Compound  Symmetry  Method  Mean electron mass [m_e]
trigonal platinum(IV) sulfide  No. 164  r2SCAN  0.32
cubic Al4 Mg1 O8 Zn1  No. 216  LDA  0.36